1. LaRh2In2 in P4/nmm: r2SCAN meta-GGA energy above the ground-state hull 83 meV per atom, crystal binding energy relative to isolated atoms 4.56 eV per atom, total DOS at the Fermi energy 0.50 per eV per atom, unrenormalised electronic heat capacity coefficient 5.95 mJ/(mol K²), crystal density 8.63 g/cc
2. Sc2RhCuGa4 in Amm2: r2SCAN meta-GGA energy above the ground-state hull 1 meV per atom, crystal binding energy relative to isolated atoms 4.28 eV per atom, total DOS at the Fermi energy 0.38 per eV per atom, unrenormalised electronic heat capacity coefficient 7.12 mJ/(mol K²), crystal density 6.87 g/cc
3. Cu2AuZn in P4/mmm: r2SCAN meta-GGA energy above the ground-state hull 0.0 meV per atom, crystal binding energy relative to isolated atoms 3.29 eV per atom, total DOS at the Fermi energy 0.28 per eV per atom, unrenormalised electronic heat capacity coefficient 2.68 mJ/(mol K²), crystal density 11.95 g/cc, formation energy E_f calculated with spin–orbit coupling (SOC) -0.135 eV per atom
4. ScNbFe4 in F-43m: r2SCAN meta-GGA energy above the ground-state hull 7 meV per atom, crystal binding energy relative to isolated atoms 4.96 eV per atom, total DOS at the Fermi energy 0.70 per eV per atom, unrenormalised electronic heat capacity coefficient 9.96 mJ/(mol K²), crystal density 7.10 g/cc
5. ScVFe4 in F-43m: r2SCAN meta-GGA energy above the ground-state hull 51 meV per atom, crystal binding energy relative to isolated atoms 4.65 eV per atom, total DOS at the Fermi energy 0.71 per eV per atom, unrenormalised electronic heat capacity coefficient 10.08 mJ/(mol K²), crystal density 6.41 g/cc
6. Ti3PdZn2 in Pmmm: r2SCAN meta-GGA energy above the ground-state hull 26 meV per atom, crystal binding energy relative to isolated atoms 3.87 eV per atom, total DOS at the Fermi energy 0.63 per eV per atom, unrenormalised electronic heat capacity coefficient 8.88 mJ/(mol K²), crystal density 6.85 g/cc
7. Mg2Ga in Pnma: r2SCAN meta-GGA energy above the ground-state hull 12 meV per atom, crystal binding energy relative to isolated atoms 2.23 eV per atom, total DOS at the Fermi energy 0.32 per eV per atom, unrenormalised electronic heat capacity coefficient 2.25 mJ/(mol K²), crystal density 3.31 g/cc [measured: Mg2Ga (P-62c): density 3.25 g/cm³ (single crystal, X-ray density)]
8. Sr2PtRuO6 in C2/m: r2SCAN meta-GGA energy above the ground-state hull 76 meV per atom, crystal binding energy relative to isolated atoms 5.10 eV per atom, total DOS at the Fermi energy 0.16 per eV per atom, unrenormalised electronic heat capacity coefficient 3.9 mJ/(mol K²), crystal density 7.60 g/cc, formation energy E_f calculated with spin–orbit coupling (SOC) -1.854 eV per atom
9. Pd6AgZn in P4/mmm: r2SCAN meta-GGA energy above the ground-state hull 20 meV per atom, crystal binding energy relative to isolated atoms 3.80 eV per atom, total DOS at the Fermi energy 1.03 per eV per atom, unrenormalised electronic heat capacity coefficient 19.44 mJ/(mol K²), crystal density 11.26 g/cc
10. SrAl2 in Imma: r2SCAN meta-GGA energy above the ground-state hull 0.0 meV per atom, crystal binding energy relative to isolated atoms 3.29 eV per atom, total DOS at the Fermi energy 0.17 per eV per atom, unrenormalised electronic heat capacity coefficient 1.23 mJ/(mol K²), crystal density 3.12 g/cc [measured: density 3.12 g/cm³ (orthorhombic)]
11. MgHfPdZn in F-43m: r2SCAN meta-GGA energy above the ground-state hull 31 meV per atom, crystal binding energy relative to isolated atoms 3.87 eV per atom, total DOS at the Fermi energy 0.48 per eV per atom, unrenormalised electronic heat capacity coefficient 4.52 mJ/(mol K²), crystal density 9.16 g/cc, formation energy E_f calculated with spin–orbit coupling (SOC) -0.456 eV per atom
12. Sc2Si3 in Fdd2: r2SCAN meta-GGA energy above the ground-state hull 87 meV per atom, crystal binding energy relative to isolated atoms 5.02 eV per atom, total DOS at the Fermi energy 0.33 per eV per atom, unrenormalised electronic heat capacity coefficient 3.90 mJ/(mol K²), crystal density 3.50 g/cc